Calculated properties

With HSE06 + spin-orbit coupling, we obtain for the HgxMg1−xTe (x = 0.6875)/CdxMg1−xTe (x = 0.5625) heterojunction on a (001) CdTe substrate a conduction band offset ΔEc (positive if lower in the first layer) of 0.980 eV, a valence band offset ΔEv (positive if lower in the second layer) of 0.436 eV, a theoretical bandgap of the first layer of 0.524 eV and a theoretical bandgap of the second layer of 1.94 eV.
With HSE06 + spin-orbit coupling, we obtain for the Si1−xGex (x = 0.53125)/Si1−xGex (x = 0.84375) heterojunction on a (001) Si0.5Ge0.5 substrate a conduction band offset ΔEc (positive if lower in the first layer) of 0.155 eV, a valence band offset ΔEv (positive if lower in the second layer) of -0.326 eV, a theoretical bandgap of the first layer of 0.965 eV and a theoretical bandgap of the second layer of 0.794 eV.
Calculations on the AlAs1−xSbx (x = 0.5625)/Al0.375Ga0.625As0.4375Sb0.5625 heterojunction on a (001) InP substrate with HSE06 + spin-orbit coupling yield a conduction band offset ΔEc (positive if lower in the first layer) of 0.019 eV, a valence band offset ΔEv (positive if lower in the second layer) of -0.286 eV, a theoretical bandgap of the first layer of 1.480 eV and a theoretical bandgap of the second layer of 1.213 eV.
Calculations on the ZnxMg1−xSe (x = 0.6875)/Hg0.5Zn0.5S0.6875Se0.3125 heterojunction on a (001) GaAs substrate with HSE06 + spin-orbit coupling yield a conduction band offset ΔEc (positive if lower in the first layer) of -1.108 eV, a valence band offset ΔEv (positive if lower in the second layer) of -0.217 eV, a theoretical bandgap of the first layer of 2.591 eV and a theoretical bandgap of the second layer of 1.266 eV.
With HSE06 + spin-orbit coupling, we obtain for the AlSb/InP1−xSbx (x = 0.5) heterojunction on a (001) InAs substrate a conduction band offset ΔEc (positive if lower in the first layer) of -0.852 eV, a valence band offset ΔEv (positive if lower in the second layer) of -0.090 eV, a theoretical bandgap of the first layer of 1.419 eV and a theoretical bandgap of the second layer of 0.478 eV.
Calculations on the AlxGa1−xN (x = 0.0625)/In0.125Al0.375Ga0.5N heterojunction on a (0001) GaN substrate with HSE06 + spin-orbit coupling yield a conduction band offset ΔEc (positive if lower in the first layer) of -0.035 eV and a theoretical bandgap of the first layer of 3.346 eV.
With a dielectric-dependent hybrid + spin-orbit coupling, we obtain for BaTiO3/CaZrO3 on SrTiO3(001) (remark: this method failed a lab check: barrier for electrons) a conduction band offset ΔEc (positive if lower in the first layer) of 2.198 eV.
Calculations on the KTaxSb1−xO3 (x = 0.5)/PbTiO3 heterojunction on a (001) KTa0.5Sb0.5O3 substrate with a dielectric-dependent hybrid + spin-orbit coupling (remark: this method failed a lab check: barrier for electrons) yield a conduction band offset ΔEc (positive if lower in the first layer) of -1.079 eV.